Simulation summary

We ran r²SCAN shifted to the HSE06 gap on Ba2Cu2NbNdO8 (P4/mmm) (remark: 4f levels left out) and found that its computed onset energy in excess of the band gap E_g is 0.50 eV, its threshold energy for direct absorption of 10 per micrometer is 2.87 eV, its coefficient of direct absorption for 589 nm light is 0.00 per μm and its maximum theoretical PV efficiency for a 0.5-micrometer-thick absorber (direct absorption only) is 5.6 %. When Ca2GaAlO5 (calcium gallium aluminum oxide) (Ima2) is calculated with r2SCAN (remark: without LO-TO splitting), the highest phonon wavenumber at q = 0 (without LO–TO splitting) is 816 1/cm. We ran r²SCAN+rVV10 on Br2I2PdRb2 (Pmm2) and found that its energy offset between the first and second valence bands is 0.00 eV. When zincblende GaN (F-43m) is calculated with r2SCAN, the energy above the hull (EAH) is 7 meV per atom, the cohesive energy is 4.46 eV/atom and the ρ is 6.11 g/cm^3. In experiments on GaN (F-43m), the density is 6.095 g/cm³ (zincblende). In experiments on GaN (wurtzite, P63mc), the cohesive energy is 4.64 eV per atom. When In6S2SeTe3 (P1) is calculated with PBEsol+D3, the electron effective mass is 0.19 mₑ. We ran r2SCAN on NiAs-type ScTe (P6_3/mmc) ((10-10) biaxial strain, ε = -0.5%) and found that its atomic volume is 25.6 Å³ per atom. We ran r2SCAN on the Ca-Cu compound CaCu (Pnma) and found that its EFG V_zz (Ca) is -1.91 ×10²¹ V/m², its (V_xx − V_yy)/V_zz at the Ca site is 0.60, its Ca quadrupolar coupling constant C_Q (absolute value) is 1.88 MHz, its highest ν_NQR(Ca) is 0.388 MHz, its EFG V_zz (Cu) is -3.05 ×10²¹ V/m² and its (V_xx − V_yy)/V_zz at the Cu site is 0.95. We ran HSE06 on SnMoO4 (tin molybdenum oxide) (I4_1md) (remark: doubtful: it includes the strain energy of another functional's geometry) and found that its E_f is -1.80 eV/atom. We ran HSE06 + spin-orbit coupling on the Al0.5625Ga0.4375As/In0.4375Al0.5Ga0.0625P interface (substrate: GaAs(110)) and found that its barrier height for holes going from the first layer to the second layer is 0.463 eV, its computed band gap of the first layer is 1.943 eV and its computed band gap of the second layer is 2.187 eV. We ran r2SCAN on NiRu2Pt (Pmm2) and found that its average volume of nickel atoms by Bader partitioning is 10.3 Å^3, its average volume of ruthenium atoms by Bader partitioning is 13.4 Å^3 and its average volume of platinum atoms by Bader partitioning is 16.1 Å^3. When electrons in WGe2 (tungsten germanide) (I4/mmm) is calculated with r²SCAN + spin-orbit coupling (remark: The undoped crystal's own electrons and holes change the coefficient by 10 μV/K or more up to 10²¹ per cm³ at 300 K, up to 10²¹ at 600 K and up to 10²¹ at 900 K, and the second set's often at heavier doping and lower temperature too. Those values hang on the overlap, and on giving electrons and holes the same relaxation time. HSE06 gives these bands no gap), the absolute Seebeck coefficient S(T = 300 K) at doping level N = 1e+18 cm⁻³ is -6 μV K⁻¹, the absolute Seebeck coefficient S(T = 300 K) at doping level N = 1e+19 cm⁻³ is -6 μV K⁻¹, the absolute Seebeck coefficient S(T = 300 K) at doping level N = 1e+20 cm⁻³ is -8 μV K⁻¹ and the absolute Seebeck coefficient S(T = 300 K) at doping level N = 1e+21 cm⁻³ is -22 μV K⁻¹. When CHf2S MAX phase is calculated with r2SCAN, the elastic shear modulus is 132 GPa and the tensile modulus is 320 GPa.